Q: What does PET-OMat-S (machine-learned potential) give for TiTa3Zr2N6 (R32)?
A: The unit cell volume (hexagonal axes, Z = 3) is 395.3 Å³.

Q: What does r²SCAN give for Br1 Cd1 Cl2 Cs1 (P4/mmm)?
A: The unit cell volume (5 atoms) is 153.6 Å³ and the volume per atom is 30.72 Å³.

Q: What does GGA-PBE give for spinel trinickel tetrasulfide?
A: The unit cell volume is 846.2 Å³, the number of formula units Z is 8 and the volume per atom is 15.11 Å³.

Q: What does PET-OMat-S (machine-learned potential) give for 3R-calcium digermanide?
A: The unit cell volume (hexagonal axes) is 221.0 Å³ and the number of formula units Z is 3.

Q: What does rVV10 give for Co1 I1 Te1 (Pmmn)?
A: The unit cell volume is 162.1 Å³, the number of atoms in the cell is 6 and the volume per atom is 27.01 Å³.

Task: estimate the PBEsol+U result for ordered Hg0.25Zn0.75Se (P-4m2).
Answer: unit cell volume (8 atoms) 191.3 Å³

Q: What does r²SCAN give for rock-salt zinc oxide?
A: The unit cell volume is 77.76 Å³ and the number of formula units Z is 4.

Task: estimate the GGA-PBEsol result for CrN (chromium nitride) (P63mc).
Answer: unit cell volume 126.0 Å³ and number of formula units Z 8

Task: estimate the r²SCAN result for Br3 C1 Cs4 N1 (R3m).
Answer: unit cell volume (hexagonal axes) 1166 Å³ and number of atoms in the cell 27

Task: estimate the LDA result for Al1 Mg1 Pt2 Sc1 (I-4m2).
Answer: unit cell volume (Z = 2) 172.0 Å³

Q: What does r²SCAN give for MnIn17Mo3O36 (P1)?
A: The unit cell volume is 696.0 Å³, the number of formula units Z is 1 and the volume per atom is 12.21 Å³.

Task: estimate the GGA-PBEsol result for ordered Ga0.2Al0.8As0.8Sb0.2 (I-4m2).
Answer: unit cell volume (20 atoms) 481.8 Å³

Q: What does PET-OMat-S (machine-learned potential) give for Au1 Ba1 P2 Rh1 (I-4m2)?
A: The unit cell volume is 217.3 Å³, the number of formula units Z is 2 and the volume per atom is 21.73 Å³.

Q: What does r²SCAN give for Hg1 Na2 O2 (I4/mmm)?
A: The unit cell volume (Z = 2) is 152.7 Å³.

Q: What does PET-MAD-S 1.6 (machine-learned potential) give for Au1 Pd1 S4 V2 (P312)?
A: The unit cell volume (24 atoms) is 394.0 Å³.

Q: What does GGA-PBEsol give for MgHg2Zn3Se6 (Cm)?
A: The unit cell volume (Z = 2) is 599.8 Å³ and the volume per atom is 24.99 Å³.

Task: estimate the r²SCAN result for ordered NbW2.5Mo2.5 (C2/m).
Answer: unit cell volume (24 atoms) 385.7 Å³ and volume per atom 16.07 Å³

Task: estimate the MACE-MPA-0 (machine-learned potential) result for chromatite (calcium chromate).
Answer: unit cell volume 346.1 Å³ and number of atoms in the cell 24

Q: What does MACE-MPA-0 (machine-learned potential) give for Au2 Mg3 Pt1 (P4/mmm)?
A: The unit cell volume (6 atoms) is 103.5 Å³.

Task: estimate the r²SCAN result for B2 HfRu.
Answer: unit cell volume 33.72 Å³ and number of formula units Z 1

Task: estimate the MACE-MPA-0 (machine-learned potential) result for Ag1 Cu3 Ga3 (I4mm).
Answer: unit cell volume 207.8 Å³ and number of formula units Z 2

Task: estimate the LDA result for Ni3O4 spinel (remark: not the ground state; doubtful).
Answer: unit cell volume (Z = 8) 495.9 Å³

Task: estimate the GGA-PBEsol result for MgNi (R-3m).
Answer: unit cell volume (hexagonal axes, Z = 9) 255.6 Å³

Q: What does HSE give for Ni1 Ta3 W2 (P4/mmm)?
A: The unit cell volume (6 atoms) is 96.22 Å³.